Calculated properties

Crystal & Space group & Method & Highest spin moment in any atom-centred sphere [μB] \\
\hline
Sc8Fe2Rh & C2/m & r²SCAN & 1.90 \\